Computed values

r2SCAN+rVV10 run on Ga2BiSb (I-42d) finished: barycentre of the filled part of the Bi 6p band referenced to the Fermi energy = -2.94 eV, n(Sb 5s) per atom summed over filled states = 1.4, barycentre of the filled part of the Sb 5s band referenced to the Fermi energy = -9.89 eV, n(Sb 5p) per atom summed over filled states = 3.3, barycentre of the filled part of the Sb 5p band referenced to the Fermi energy = -3.32 eV
r2SCAN+U run on CaMg30CoO32 (P4/mmm) finished: average volume per atom = 9.5 Å3/atom
DFT-r2SCAN run on half-Heusler HoNiSb (remark: signs depend on the cell's orientation) finished: ionic contribution to the Pockels coefficient r41 = -0.72 pm/V
PET-OMat-S (machine-learned potential) run on NaAgCd2In2S6 (Pc), superlattice with a 2 + 2 repeat finished: average volume per atom = 26.3 Å3/atom
DFT-r2SCAN run on Ca2LaAg2Ge2 (R-3m) finished: a-axis length = 4.609 Å, c-axis length = 27.92 Å, density = 5.626 g/cm^3, mean NN distance = 2.872 Å, shortest interatomic distance = 2.661 Å
r2SCAN+rVV10 with HSE06 band edges run on R-3c InF3(01-12) on P-43m Cu3TaSe4(110) finished: valence-band offset (InF3 minus Cu3TaSe4) = -5.03 eV, conduction-band offset (InF3 minus Cu3TaSe4) = -0.99 eV
HSE06+D3(BJ) run on Sb4Se3 (Pnma) finished: theoretical minimum direct band gap = 1.921 eV
DFT-r2SCAN run on Sc5Rh4Si10 (P4/mbm) finished: bulk modulus = 139 GPa
r2SCAN+rVV10 shifted to the HSE06 gap run on MoO2Cl2 (Pmm2) finished: RI (long-wavelength limit) = 2.25, optical permittivity ε_opt = 5.06, index of refraction at 589 nm = 2.69, long-wavelength refractive-index anisotropy = 0.446, 589 nm birefringence = 1.002, direct absorption edge (α = 1 μm⁻¹) = 2.37 eV
r2SCAN+rVV10 run on GeTeSe (Immm) finished: shortest Ge–Se distance = 2.42 Å, shortest Ge–Te distance = 2.60 Å
a dielectric-dependent hybrid+SOC run on K0.5Ag0.5Ta0.75Nb0.25O3/PbZrO3 heterojunction, coherently strained to (001)-oriented NdScO3 (remark: this method failed a lab check: barrier for electrons) finished: conduction-band offset (PbZrO3 minus K0.5Ag0.5Ta0.75Nb0.25O3) = 0.753 eV
r2SCAN+U run on Co2P2O7 (P21/c) finished: hole eff. mass (17° from bc-plane normal) = 14 m_0, hole effective mass at 17° from the c axis = 21 m_0, hole effective mass along the b axis = 38 m_0